Computed values

DFT-r2SCAN predicts that trigonal strontium cobalt oxide SrCo2O6 (P-31m, trigonal) has a volume of the conventional unit cell of 109.4 Å³ and a number of formula units Z of 1. r²SCAN+rVV10 predicts that monoclinic rubidium promethium samarium sulfide Rb3PmSm2S6 (C2/m, monoclinic) has a unit cell volume (Z = 2) of 679.7 Å³ and a volume per atom of 28.32 Å³.